## CaSc2O4 (Pnma)
r2SCAN results
temperature coefficient of the valence band edge at 300 K (fixed lattice): 0.19 meV/K
shift of the valence band top due to zero-point vibrations in a fixed cell: 265 meV
fixed-lattice ΔE_VBM(300 K): 287 meV

## Mg2CdS3 (Fdd2)
r2SCAN results
conduction band edge slope dE_c/dT at 300 K with fixed lattice parameters: -0.34 meV/K
fixed-lattice zero-point renormalisation of the conduction band edge: -71 meV
conduction band edge shift at 300 K (fixed lattice): -145 meV

## Cd2TeSe (P-4m2)
r2SCAN results
conduction band edge slope dE_c/dT at 300 K with fixed lattice parameters: -0.11 meV/K
fixed-lattice zero-point renormalisation of the conduction band edge: -14 meV
conduction band edge shift at 300 K (fixed lattice): -42 meV